Computed values

crystal & space group & case & theory & calculated E$_g$ [eV] & experiment \\
\hline
Ba$_3$Pt$_2$O$_9$ & R$\bar{3}$c & - & r2SCAN meta-GGA & 0.00 & - \\
aluminium arsenide & Pbca & - & HSE06 hybrid DFT & 2.41 & AlAs (cubic, F-43m): band gap = 2.16 eV (indirect) \\
Ca$_2$HfPbO$_6$ & P2$_1$/c & (010) surface, 11.6 Å slab & r2SCAN meta-GGA & 2.21 & - \\
Y2AuIn & P4/mmm & - & HSE06 hybrid DFT & 0.00 & - \\
HfRh4In2Si & P4/mmm & -2% biaxial strain in the (001) plane & rVV10 & 0.00 & - \\
TaAg & P4/nmm & - & HSEsol & 0.00 & - \\
RaPbCl$_6$ & R$\bar{3}$ & lattice fixed to that of RaSnCl$_6$ & M05 & 3.79 & - \\
Pd$_2$Pt$_7$AuAg & Cm & - & r²SCAN-L & 0.00 & - \\
ordered Ga$_{0.25}$Al$_{0.75}$Sb & R3m & - & HISS & 1.62 & - \\
CaEu(OH)$_2$Cl$_2$ & P3m1 & - & HSE06 hybrid DFT & 2.69 & - \\
KOsCl$_6$ & C2/c & - & HSE06 hybrid DFT & 2.21 & - \\
SnP$_4$ & P2$_1$/c & - & HSE06 hybrid DFT & 0.00 & - \\